{"formula": "Co2Fe", "sg": "I4/mmm", "xc": "r²SCAN", "conventional cell volume (Z = 2) [Å³]": 66.72, "volume per atom [Å³]": 11.12}
{"formula": "TlNiSc2", "sg": "P4/mmm", "xc": "HSE06", "unit cell volume [Å³]": 77.51, "number of formula units Z": 1}
{"formula": "Tl3Ce2SnS6", "sg": "C2/m", "xc": "r²SCAN+rVV10", "volume of the conventional unit cell (Z = 2) [Å³]": 651.8}
{"formula": "YMg2N", "sg": "R-3m", "xc": "HSE06", "cell volume (hexagonal axes, Z = 3) [Å³]": 231.2, "volume per atom [Å³]": 19.27}